1. MgCd2S3 (Cmc21), neutral Cd vacancy: r2SCAN+rVV10 change in total cell magnetization due to one vacancy 0.00 μB
2. InSc<sub>2</sub>Se (#160): r²SCAN bulk modulus K 73 GPa
3. Pna21 CdP2(100) on P3121 Te(10-10): r2SCAN+rVV10 with HSE06 band edges valence band offset of the film with respect to the substrate -0.247 eV, conduction band offset of the film with respect to the substrate 1.46 eV; vs experiment: Te on CdP2: Schottky barrier for electrons 1.2 eV (single crystal, 2e+16 carriers per cm³, n-type, metal deposited in vacuum, cleaved surface)
4. Bi<sub>4</sub>Te<sub>3</sub>O<sub>4</sub> (#38): GGA-PBEsol lowest zone-centre optic mode frequency (negative when imaginary) 15.48 cm^-1
5. Al<sub>4</sub>RhRa (#125): r²SCAN formation energy -0.31 eV per atom
6. AgGeSbO<sub>5</sub> (#15), absolute temperature 600 K: r²SCAN single-grain lattice thermal conductivity κ<sub>l</sub> (a axis, 100 nm grain) 1.7 W m⁻¹ K⁻¹, intragrain lattice thermal conductivity along b for a grain size of 100 nm 1.3 W m⁻¹ K⁻¹, intragrain lattice thermal conductivity along c for a grain size of 100 nm 1.4 W m⁻¹ K⁻¹
7. C<sub>4</sub>H<sub>6</sub>N<sub>2</sub>S<sub>2</sub>Sn (#59): HSE06+D3 m<sub>e</sub>* 1.12 m₀
8. FeNa<sub>4</sub>KO<sub>4</sub> (#61): r2SCAN+U m<sub>e</sub>* 0.53 m₀
9. PdFe<sub>4</sub>Nb (#216): r²SCAN elastic tensor component C<sub>11</sub> 270 GPa, elastic tensor component C<sub>12</sub> 139 GPa, elastic tensor component C<sub>44</sub> 112 GPa
10. Ti4CN3 (R-3m): PBEsol+DMFT at 600 K, paramagnetic DMFT mass enhancement 1/Z 1.17, Sommerfeld coefficient γ per formula unit from DMFT 8.4 mJ/(mol K²), equal-time local moment from DMFT 1.46 μB, long-time local moment from DMFT 0.07 μB, charge gap of the paramagnetic DMFT solution 0.0 eV
11. SnZnCuTi (#47): r²SCAN Sn 5s electron count per atom (filled states) 1.5, Sn 5s-band center vs. E<sub>F</sub> (occupied states) -8.23 eV, Sn 5p electron count per atom (filled states) 3.4, Sn 5p-band center vs. E<sub>F</sub> (occupied states) -3.72 eV
12. C11H12Cl3NO3 (P-1): r2SCAN+rVV10 shortest H–O bond length 0.99 angstrom, shortest H–N bond length 1.03 angstrom, shortest C–H bond length 1.08 angstrom, shortest C–O bond length 1.23 angstrom, d<sub>NN</sub>(C–C) 1.39 angstrom, shortest C–Cl bond length 1.77 angstrom
13. PbZn<sub>2</sub>SeS<sub>3</sub> (#8): PBE0 volume 24.1 Å³/atom
14. CaSc3S4 (Cmmm): r²SCAN formation energy -2.16 eV per atom
15. Sn<sub>2</sub>InCo<sub>3</sub> (#191): GGA-PBEsol volume 16.5 Å³/atom
16. P4/mmm TiAlN2(001) [rock salt (100)] on I4/mmm Bi2O2Se(103): r2SCAN+rVV10 minimum distance across the interface d<sub>min</sub> 1.80 angstrom